| compound | symmetry | method | ΔHf [eV per atom] |
|---|---|---|---|
| Sr2Cu4Zn5 | C2/m | r²SCAN | -0.11 |